SevenNet-l3i5 (machine-learned potential) predicts that HgZn<sub>7</sub>Se<sub>4</sub>S<sub>4</sub> [#6] has a unit cell volume of 364.2 Å³, a number of formula units Z of 1 and a volume per atom of 22.77 Å³.

r2SCAN predicts that CsRu<sub>2</sub>As<sub>2</sub> (cesium ruthenium arsenide) [#139] has a unit cell volume of 243.5 Å³, a number of formula units Z of 2 and a volume per atom of 24.35 Å³.

PET-OMAD-S+D3(BJ) (machine-learned potential) gives HfZrCl<sub>8</sub> (hafnium zirconium chloride) [#3] a unit cell volume of 255.0 Å³ and a number of formula units Z of 1.

HSE06 gives strontium orthogermanate (Sr<sub>2</sub>GeO<sub>4</sub>) [#11] a unit cell volume (14 atoms) of 223.0 Å³ and a volume per atom of 15.93 Å³.

PBE0 gives Ruddlesden–Popper Sr<sub>3</sub>Ti<sub>2</sub>O<sub>7</sub> [#139] a unit cell volume of 307.2 Å³ and a number of formula units Z of 2.

PBEsol gives ZrAu<sub>2</sub>Zn intermetallic [#123] a unit cell volume of 68.50 Å³, a number of formula units Z of 1 and a volume per atom of 17.13 Å³.

HSE06+D3 gives gallium selenide (GaSe) [#12] a unit cell volume of 565.7 Å³ and a number of atoms in the cell of 24.

PBEsol predicts that InB<sub>2</sub>As<sub>2</sub>P [#156] has a unit cell volume of 199.2 Å³, a number of formula units Z of 2 and a volume per atom of 16.60 Å³.

PW91 gives YGa<sub>2</sub>Al<sub>3</sub>N<sub>6</sub> (yttrium gallium aluminum nitride) [#156] a unit cell volume (12 atoms) of 147.2 Å³ and a volume per atom of 12.27 Å³.

r2SCAN predicts that Mg6Ni16Si7 [Fm-3m] has a unit cell volume (Z = 4) of 1404 Å³.

r2SCAN predicts that Pd3CoSe2Te2 [P3m1] has a unit cell volume of 152.9 Å³ and a number of formula units Z of 1.

r2SCAN predicts that Nb<sub>2</sub>IrTe<sub>4</sub> (niobium iridium telluride) [#12] has a unit cell volume of 327.0 Å³, a number of atoms in the cell of 14 and a volume per atom of 23.36 Å³.